Simulation summary

Compound	Symmetry	Case	Method	Result
GdCoPb₅	P4/mmm	-	PBEsol+DMFT	electronic specific heat coefficient 18.270 mJ/(mol K²)
Sr₅PdAg₂	Pbam	-	r2SCAN meta-GGA	energy above the convex hull 28 meV/atom; cohesive energy Ec 2.65 eV per atom; DOS at EF 0.64 per eV per atom; bare linear specific-heat coefficient γb 12.08 mJ/(mol K²); density ρ 4.46 g/cc
Ti4PS5	C2/m	-	r2SCAN meta-GGA	energy above the convex hull 69 meV/atom; cohesive energy Ec 5.16 eV per atom; DOS at EF 0.53 per eV per atom; bare linear specific-heat coefficient γb 12.5 mJ/(mol K²); density ρ 3.56 g/cc
α-VIr	Cmmm	-	PBEsol+DMFT	electronic specific heat coefficient 4.638 mJ/(mol K²)
GeSi₄	C2/m	-	r2SCAN meta-GGA	lowest q = 0 optical phonon frequency ν_opt (minus sign if imaginary) 97.02 1/cm; mean linear thermal expansivity at 300 K 3.027 10⁻⁶/K; Grüneisen γ(300 K) 0.511; isobaric heat capacity at 300 K 102.05 J/(mol K); entropy at 298.15 K 105.90 J/(mol K)
BiAlRuO₆	P4₂nm	-	r2SCAN meta-GGA	isochoric heat capacity CV at T = 50 K 17.1 J/(mol K); isochoric heat capacity CV at T = 100 K 55.8 J/(mol K); isochoric heat capacity CV at T = 200 K 125.1 J/(mol K); isochoric heat capacity CV at T = 298 K 164.7 J/(mol K); isochoric heat capacity CV at T = 600 K 206.1 J/(mol K); isochoric heat capacity CV at T = 1000 K 217.8 J/(mol K)
V₅Si₂P	I4/mcm	-	r2SCAN meta-GGA	energy above the convex hull 62 meV/atom; cohesive energy Ec 5.17 eV per atom; DOS at EF 0.73 per eV per atom; bare linear specific-heat coefficient γb 13.76 mJ/(mol K²); density ρ 5.56 g/cc
YScAg2	Fm-3m	-	r2SCAN meta-GGA	energy above the convex hull 18 meV/atom; cohesive energy Ec 3.75 eV per atom; DOS at EF 0.67 per eV per atom; bare linear specific-heat coefficient γb 6.32 mJ/(mol K²); density ρ 6.62 g/cc
NiWSb₂	P6₃/mmc	-	PBEsol+DMFT	electronic specific heat coefficient 4.096 mJ/(mol K²)
AgAu₇In₂Sb₂	C2/m	-	r2SCAN meta-GGA	energy above the convex hull 79 meV/atom; cohesive energy Ec 3.11 eV per atom; DOS at EF 0.34 per eV per atom; bare linear specific-heat coefficient γb 9.7 mJ/(mol K²); density ρ 12.5 g/cc; heat of formation with spin-orbit effects included -0.055 eV per atom
RbTh₂Se₆	Immm	-	r²SCAN+rVV10	energy above the convex hull 0.0 meV/atom; cohesive energy Ec 5.00 eV per atom; DOS at EF 0.08 per eV per atom; bare linear specific-heat coefficient γb 1.71 mJ/(mol K²); density ρ 6.42 g/cc; heat of formation with spin-orbit effects included -1.695 eV per atom
ZrRhSn	P-62c	-	r2SCAN meta-GGA	phonon entropy at 50 K 11.1 J/(mol K); phonon entropy at 100 K 38.1 J/(mol K); phonon entropy at 200 K 80.7 J/(mol K); phonon entropy at 298 K 108.6 J/(mol K); phonon entropy at 600 K 159.6 J/(mol K); phonon entropy at 1000 K 197.7 J/(mol K)
Co₂PdPt₅	I4/mmm	-1.2% [001] uniaxial strain	PBEsol+DMFT	electronic specific heat coefficient 192.00 mJ/(mol K²)
AuCu3-type YIn₃	-	-	r2SCAN meta-GGA	energy above the convex hull 0.0 meV/atom; cohesive energy Ec 3.36 eV per atom; DOS at EF 0.49 per eV per atom; bare linear specific-heat coefficient γb 4.60 mJ/(mol K²); density ρ 7.33 g/cc
WNi₆Rh₂	C2/m	-	r2SCAN meta-GGA	energy above the convex hull 64 meV/atom; cohesive energy Ec 5.23 eV per atom; DOS at EF 0.92 per eV per atom; bare linear specific-heat coefficient γb 19.53 mJ/(mol K²); density ρ 11.53 g/cc; heat of formation with spin-orbit effects included -0.034 eV per atom
Mg2RhNiSb2	Ibam	(010) surface, 12.4 Å film	PBEsol+DMFT	electronic specific heat coefficient 13.404 mJ/(mol K²)
Y₂GaBi	Cmcm	-	r²SCAN+rVV10	energy above the convex hull 62 meV/atom; cohesive energy Ec 4.46 eV per atom; DOS at EF 0.35 per eV per atom; bare linear specific-heat coefficient γb 3.24 mJ/(mol K²); density ρ 6.87 g/cc; heat of formation with spin-orbit effects included -0.890 eV per atom
Ca3STe2	P-3m1	-	DFT (PBEsol)	entropy at 298.15 K 219.90 J/(mol K)
CoIr	P2/m	-	r2SCAN meta-GGA	energy above the convex hull 52 meV/atom; cohesive energy Ec 5.87 eV per atom; DOS at EF 1.02 per eV per atom; bare linear specific-heat coefficient γb 4.80 mJ/(mol K²); density ρ 16.51 g/cc; heat of formation with spin-orbit effects included 0.045 eV per atom
Mn2CuAl3	P4/mmm	-	r2SCAN meta-GGA	energy above the convex hull 2 meV/atom; cohesive energy Ec 3.82 eV per atom; DOS at EF 0.36 per eV per atom; bare linear specific-heat coefficient γb 5.04 mJ/(mol K²); density ρ 5.21 g/cc
WPd₂Au₂	Cm	-	PBEsol+DMFT	electronic specific heat coefficient 5.205 mJ/(mol K²)
AgScSe₂	P2₁2₁2₁	-	r2SCAN meta-GGA	isochoric heat capacity CV at T = 50 K 41.2 J/(mol K); isochoric heat capacity CV at T = 100 K 73.2 J/(mol K); isochoric heat capacity CV at T = 200 K 91.6 J/(mol K); isochoric heat capacity CV at T = 298 K 96.0 J/(mol K); isochoric heat capacity CV at T = 600 K 98.8 J/(mol K); isochoric heat capacity CV at T = 1000 K 99.6 J/(mol K)
Th(HSO₄)₂(SO₄)	P-1	-	r2SCAN meta-GGA	phonon entropy at 50 K 31 J/(mol K); phonon entropy at 100 K 94 J/(mol K); phonon entropy at 200 K 209 J/(mol K); phonon entropy at 298 K 302 J/(mol K); phonon entropy at 600 K 524 J/(mol K); phonon entropy at 1000 K 720 J/(mol K)
Co₃Sn₄	R-3m	-	PBEsol+DMFT	electronic specific heat coefficient 19.292 mJ/(mol K²)